First-principles data

Ag2AuGe5P6 (#121) was studied in r2SCAN+rVV10, where its formation energy equals -0.06 eV per atom. CaPtAs2 (#10) was studied in r²SCAN, where its electrons per atom (filled shells, Pt 5d) equals 9.0, its band centre from the Fermi level (filled shells, Pt 5d) equals -3.86 eV, its electrons per atom (filled shells, As 4s) equals 1.7, its band centre from the Fermi level (filled shells, As 4s) equals -11.48 eV, its electrons per atom (filled shells, As 4p) equals 3.8 and its band centre from the Fermi level (filled shells, As 4p) equals -3.70 eV. Within r²SCAN, Mg2Co12B7 (#6) is found to have a nearest neighbours (Co–B) of 1.98 Å and a nearest neighbours (Mg–B) of 2.61 Å. Within r2SCAN+U+rVV10, KCrBrCl2 (#123) is found to have a colour CIELAB (L*) of 15, a colour CIELAB (a*) of 0.00, a colour CIELAB (b*) of -18 and a colour CIELAB (C*) of 18. Within r2SCAN+rVV10, CsPaOSe2 (P21/m) is found to have an electrons per atom (filled shells, O 2p) of 4.4, a band centre from the valence band top (filled shells, O 2p) of -2.98 eV, an electrons per atom (filled shells, Se 4p) of 4.5 and a band centre from the valence band top (filled shells, Se 4p) of -1.08 eV. Hf3Rh2Al3 (#189) was studied in r²SCAN, where its states at the Fermi level equals 0.40 per eV per atom. ScHf3Fe4 (#166) was studied in r²SCAN, where its interband ε2 (3 eV) equals 23 and its interband ε2 (5 eV) equals 11. Within r²SCAN, Ca7Co4Sn13 (P4/m) is found to have a states at the Fermi level of 0.47 per eV per atom. wolframite-type indium niobate was studied in GGA-PBEsol, where its lowest optical phonon at the zone centre (negative if imaginary) equals 115.1 cm⁻¹, its mean lattice thermal conductivity at 300 K equals 8.803 W/(m K) and its mean lattice thermal conductivity at 300 K with a single isotope of each element equals 8.809 W/(m K). Ba2MgSeO6 (#225) was studied in GAM, where its volume equals 13.3 Å³ per atom. Electrons in Li3BN2 (P42/mnm) was studied in r2SCAN + spin-orbit coupling, where its Seebeck coefficient at 900 K (doping 1e+18 per cm³) equals -698 μV/K, its Seebeck coefficient at 900 K (doping 1e+19 per cm³) equals -500 μV/K, its Seebeck coefficient at 900 K (doping 1e+20 per cm³) equals -305 μV/K and its Seebeck coefficient at 900 K (doping 1e+21 per cm³) equals -131 μV/K. Within r2SCAN+rVV10 with HSE06 band edges, a F-for-Te substitution in barium tritelluride (BaTe3) (#113) (site 4e at 0.2 0.7 0.5, in the growth that favours it most) is found to have a formation energy with Fermi level in mid gap of 1.46 eV. K3Ce3CrS8 (#166) was studied in r2SCAN+rVV10, where its nearest neighbours (Cr–S) equals 2.52 Å, its nearest neighbours (Ce–S) equals 2.80 Å and its nearest neighbours (K–S) equals 3.15 Å. The (11-1) surface of Ba3Si2As4 (C2/c) (ending in Ba over As, from the bulk band edges) was studied in HSE, where its surface ionization energy equals 2.59 eV. La2Pd3Cu2 (#63) was studied in r²SCAN, where its plasma frequency equals 2.97 eV, its rms Fermi velocity equals 4.15 ×10⁵ m/s, its resistivity times mean free path equals 24.0 ×10⁻¹⁶ Ω m², its lowest plasma frequency equals 2.52 eV, its highest plasma frequency equals 3.34 eV and its resistivity times mean free path along best axis equals 19.3 ×10⁻¹⁶ Ω m². TaPt3Se8 (#12) (+0.8% uniaxial strain along [001]) was studied in r2SCAN+D3(BJ), where its longest distance from Ta to its first shell of neighbours equals 2.607 Å and its mean transverse strain equals -0.345 %.